Calculated properties

Calculations on a P-on-Sn substitution in ZnIn₂SnSb₄ (space group I-42m, No. 121) with a hydrogen-like model (on r²SCAN's band mass) (remark: a hydrogen-like estimate) yield a defect's donor level by HSE06, below the conduction-band bottom of 0.00 eV and a defect's deepest level by HSE06, from the nearer band edge of 0.00 eV.
Calculations on a Se-on-As substitution in ordered InAs₀.₇₅P₀.₂₅ (space group Pmm2, No. 25) with a hydrogen-like model (on r²SCAN+rVV10's band mass) (remark: a hydrogen-like estimate) yield a defect's donor level by HSE06, below the conduction-band bottom of 0.00 eV and a defect's deepest level by HSE06, from the nearer band edge of 0.00 eV.
With the study of a defect in HSE06 (with r²SCAN+rVV10's lattice and size correction), we obtain for P on Te's site in Bi2O2(TeO3) (space group Aem2) a defect's donor level by HSE06, below the conduction-band bottom of 0.06 eV, a defect's acceptor level by HSE06, above the valence-band top of 3.23 eV and a defect's deepest level by HSE06, from the nearer band edge of 0.06 eV.
With the study of a defect in HSE06 (with r²SCAN+rVV10's lattice and size correction), we obtain for Ga on Ca's site in NaCa2Cl5 (space group Cmcm) a defect's donor level by HSE06, below the conduction-band bottom of 3.37 eV, a defect's acceptor level by HSE06, above the valence-band top of 3.30 eV and a defect's deepest level by HSE06, from the nearer band edge of 3.30 eV.